orthorhombic Y2NiIrGa4 in Amm2, orthorhombic | r²SCAN | ρλ product along the least favorable axis: 28.2 ×10⁻¹⁶ Ω m²
tetragonal Mg3RhPd2 in P4/mmm, tetragonal | r²SCAN | Rh-4d N(EF) per eV per Rh atom: 0.28 | Pd-4d N(EF) per eV per Pd atom: 0.13
a-Ta0.9Sn0.1O2.45–GaN interface | r²SCAN with hybrid band edges (remark: a learned potential made the glass) | valence band discontinuity (hole barrier): 1.259 eV
TiMo11 in Cmmm | r²SCAN | 11 component of the elastic stiffness tensor in Voigt notation: 405 GPa | 12 component of the elastic stiffness tensor in Voigt notation: 214 GPa | 13 component of the elastic stiffness tensor in Voigt notation: 154 GPa | 22 component of the elastic stiffness tensor in Voigt notation: 409 GPa | 23 component of the elastic stiffness tensor in Voigt notation: 152 GPa | 33 component of the elastic stiffness tensor in Voigt notation: 468 GPa